First-principles data

Within r2SCAN+rVV10, monolayer h-BN/1T-TaSe2 is found to have an unrelaxed work of separation W_sep of 0.270 J/m², a vertical separation d_z at the interface of 3.438 Å and a work function Φ of the contact of 4.821 eV.
Within r2SCAN+rVV10, monolayer PtTe2 on Cu(110) is found to have an unrelaxed work of separation W_sep of 1.34 J/m², a vertical separation d_z at the interface of 2.40 Å and a work function Φ of the contact of 4.48 eV.
monolayer TiS3 on Rh(100) was studied in r2SCAN+rVV10 (remark: the sheet didn't stay whole), where its unrelaxed work of separation W_sep equals 3.465 J/m², its vertical separation d_z at the interface equals 1.906 Å, its work function Φ of the contact equals 5.209 eV and its VL shift on addition of the two-dimensional layer equals -0.210 eV.
Within r2SCAN+rVV10, monolayer BiOI/Pt3Sn(111) is found to have an unrelaxed work of separation W_sep of 0.369 J/m², a vertical separation d_z at the interface of 3.46 Å, a work function Φ of the contact of 5.19 eV and a VL shift on addition of the two-dimensional layer of -0.382 eV.
monolayer SnSe2/As(0001) was studied in r2SCAN+rVV10, where its unrelaxed work of separation W_sep equals 0.388 J/m², its vertical separation d_z at the interface equals 2.70 Å, its work function Φ of the contact equals 4.61 eV and its VL shift on addition of the two-dimensional layer equals 0.488 eV.
Within r2SCAN+rVV10, monolayer WSSe (S side down)/Ti(10-11) is found to have an unrelaxed work of separation W_sep of 3.263 J/m², a vertical separation d_z at the interface of 1.628 Å, a work function Φ of the contact of 4.057 eV and a VL shift on addition of the two-dimensional layer of 0.190 eV.
Within r2SCAN+rVV10, monolayer α-In2Se3 (tetrahedral In down)/PtTe2 is found to have an unrelaxed work of separation W_sep of 0.303 J/m², a vertical separation d_z at the interface of 3.043 Å, a work function Φ of the contact of 4.362 eV and a VL shift on addition of the two-dimensional layer of 1.304 eV.
monolayer SnSe/PdTe2 was studied in r2SCAN+rVV10, where its unrelaxed work of separation W_sep equals 0.417 J/m², its vertical separation d_z at the interface equals 3.144 Å, its work function Φ of the contact equals 4.808 eV and its VL shift on addition of the two-dimensional layer equals -0.354 eV.
monolayer GaTe on Ag(100) was studied in r2SCAN+rVV10, where its unrelaxed work of separation W_sep equals 0.594 J/m², its vertical separation d_z at the interface equals 2.727 Å and its work function Φ of the contact equals 4.313 eV.